Simulation summary

Crystal	Space group	Functional	Result
CoFe6Mn	#25	PET-OMat-S (machine-learned potential)	unit cell volume 91.08 Å³; number of atoms in the cell 8
La4RuIrAg2	Pm	vdW-DF-C09	unit cell volume (8 atoms) 200.2 Å³
HfNi2Si2	I4/mmm	HSE06 hybrid DFT	unit cell volume 133.6 Å³; number of atoms in the cell 10
Ta12IrRh3	Fm-3	r2SCAN meta-GGA	unit cell volume 1089 Å³; number of formula units Z 4
Be2PtRu	#225	r2SCAN meta-GGA	unit cell volume (Z = 4) 174.6 Å³
Ca3Be3AsP3	P63mc	r2SCAN meta-GGA	unit cell volume (20 atoms) 367.8 Å³; volume per atom 18.39 Å³
Al2Pt5Zn	#65	r2SCAN meta-GGA	unit cell volume 231.6 Å³; number of formula units Z 2
fcc Pd	-	AM05	unit cell volume (4 atoms) 57.92 Å³; volume per atom 14.48 Å³
In2Nb5	#12	r2SCAN meta-GGA	unit cell volume 266.1 Å³; number of atoms in the cell 14
NbPdSn	#216	DFT (PBEsol)	unit cell volume (Z = 4) 237.8 Å³
C	Ia-3	SCC-DFTB+LJ (tight binding)	unit cell volume (16 atoms) 90.83 Å³
Ni2CuSn2	P3m1	OFR2	unit cell volume (5 atoms) 77.56 Å³; volume per atom 15.51 Å³
AlAs6In5	#146	PET-OMAD-S (machine-learned potential)	unit cell volume (hexagonal axes) 981.6 Å³; number of atoms in the cell 36; volume per atom 27.27 Å³
Nd3Co4Ga4	I-43m	DFT (PBE)	unit cell volume 406.1 Å³; number of formula units Z 2; volume per atom 18.46 Å³
LaYB4C4	P4/m	DFT (PBEsol)	unit cell volume 106.8 Å³; number of atoms in the cell 10
KO3Ta	#63	r2SCAN meta-GGA	unit cell volume 400.7 Å³; number of formula units Z 4
BaCu2Te4Ti	#152	r2SCAN meta-GGA	unit cell volume (24 atoms) 746.2 Å³
Al4CoIr2	#123	r2SCAN+rVV10	unit cell volume 99.85 Å³; number of formula units Z 1
Cs2I6MnNi	#164	PET-OMat-S (machine-learned potential)	unit cell volume 410.2 Å³; number of atoms in the cell 10
BaHf2As2	I4/mmm	PET-MAD-S 1.6 (machine-learned potential)	unit cell volume 255.4 Å³; number of atoms in the cell 10
NbS3TeW	#187	PBE+D3(BJ)	unit cell volume (Z = 2) 231.7 Å³; volume per atom 19.30 Å³
CoN3Pr2	#71	r2SCAN+rVV10	unit cell volume (12 atoms) 170.3 Å³
LaNbO7Y2	#63	MACE-MPA-0 (machine-learned potential)	unit cell volume 618.0 Å³; number of formula units Z 4
VZn	#129	r2SCAN meta-GGA	unit cell volume 56.08 Å³; number of atoms in the cell 4
Al2C2Cr3Nb	#156	HISS	unit cell volume (Z = 1) 91.64 Å³
NiPtSi2	#31	DFT (PBE)	unit cell volume (8 atoms) 111.5 Å³
In2B4PSb5	P3m1	r2SCAN meta-GGA	unit cell volume 266.3 Å³; number of atoms in the cell 12
Ta3Ti2W3	#71	PET-OMat-S (machine-learned potential)	unit cell volume 272.8 Å³; number of formula units Z 2; volume per atom 17.05 Å³
In2Ni	#225	LAK	unit cell volume 252.3 Å³; number of atoms in the cell 12
Ge15Si8Sn	#111	r2SCAN meta-GGA	unit cell volume (24 atoms) 533.5 Å³
LiRbTe2Zn	#119	r2SCAN+rVV10	unit cell volume (Z = 2) 291.0 Å³; volume per atom 29.10 Å³
BaCu9P2	I4/mmm	r2SCAN meta-GGA	unit cell volume (Z = 8) 1416 Å³; volume per atom 14.75 Å³